DFT results

* cubic InNaCs2H6 in Fm-3m, P = 1.5 GPa: r2SCAN computed smallest direct gap 2.298 eV
* cubic ordered AlSb0.75As0.25 in P-43m, electron transport: HSE06 with spin–orbit coupling Seebeck coefficient at 600 K (doping 1e+18 per cm³) -405 μV/K, Seebeck coefficient at 600 K (doping 1e+19 per cm³) -227 μV/K, Seebeck coefficient at 600 K (doping 1e+20 per cm³) -132 μV/K
* orthorhombic Sc4SbP2 in Cmcm: r2SCAN reflectance (450 nm) 42 %, reflectance (550 nm) 41 %, reflectance (633 nm) 37 %, reflectance (650 nm) 36 %
* Ba2BiSbTe5 in Cmc21: HSE06 computed band gap with spin-orbit coupling 0.00 eV
* monoclinic Sn3CoMg in C2/m: r2SCAN states at the Fermi level per eV per atom of its element (Co 3d) 0.59, states at the Fermi level per eV per atom of its element (Sn 5s) 0.038, states at the Fermi level per eV per atom of its element (Sn 5p) 0.31
* CoBr3 in C2/m: RS-DDH computed smallest direct gap 2.369 eV
* Pt3Si in C2/m, (110) surface: r2SCAN surface energy 1.5 J/m2
* Y2CuInS4 in Cmcm, holes: r2SCAN with spin–orbit coupling (remark: The undoped crystal's own electrons and holes change the coefficient by 10 μV/K or more up to 10¹⁸ per cm³ at 900 K, and the second set's often at heavier doping and lower temperature too. Those values hang on the gap, and on giving electrons and holes the same relaxation time. r2SCAN usually makes a gap too narrow. HSE06 gives these bands a gap of 1.35 eV) Seebeck coefficient at 900 K (doping 1e+18 per cm³) 275 μV/K, Seebeck coefficient at 900 K (doping 1e+19 per cm³) 426 μV/K, Seebeck coefficient at 900 K (doping 1e+20 per cm³) 246 μV/K, Seebeck coefficient at 900 K (doping 1e+21 per cm³) 108 μV/K